First-principles data

crystal	symmetry	theory	result	experiment
LaIrAs$_2$	R$\bar{3}$m	r²SCAN	formation energy relative to the convex hull 80 meV/atom; cohesive energy E$_c$ 5.25 eV per atom; mass density 9.68 g cm⁻³; SOC-corrected formation energy -1.039 eV per atom	-
ScVO$_4$	C2/m	r²SCAN	formation energy relative to the convex hull 88 meV/atom; cohesive energy E$_c$ 6.39 eV per atom; mass density 3.49 g cm⁻³	ScVO4 (I41/amd): density = 3600 kg/m³
Li$_2$Cu$_2$ZrSe$_4$	C2/m	r²SCAN	formation energy relative to the convex hull 23 meV/atom; cohesive energy E$_c$ 4.03 eV per atom; mass density 5.20 g cm⁻³	-
ThV2O7·2H2O	P-1	r²SCAN	formation energy relative to the convex hull 0.0 meV/atom; cohesive energy E$_c$ 5.44 eV per atom; mass density 4.22 g cm⁻³; SOC-corrected formation energy -2.305 eV per atom	-
CuCd$_2$(PO$_4$)$_2$	P$\bar{1}$	r²SCAN	formation energy relative to the convex hull 0.0 meV/atom; cohesive energy E$_c$ 4.67 eV per atom; mass density 4.83 g cm⁻³	-
Ba$_4$Ca$_5$	I4/mmm	r²SCAN	formation energy relative to the convex hull 45 meV/atom; cohesive energy E$_c$ 2.02 eV per atom; mass density 2.64 g cm⁻³	-
LiPbUS4	Imma	r²SCAN	formation energy relative to the convex hull 51 meV/atom; cohesive energy E$_c$ 4.38 eV per atom; mass density 5.64 g cm⁻³; SOC-corrected formation energy -1.255 eV per atom	-
Tl9GdSe6	No. 87	r2SCAN+rVV10	formation energy relative to the convex hull 11 meV/atom; cohesive energy E$_c$ 3.31 eV per atom; mass density 8.95 g cm⁻³; SOC-corrected formation energy -0.638 eV per atom	-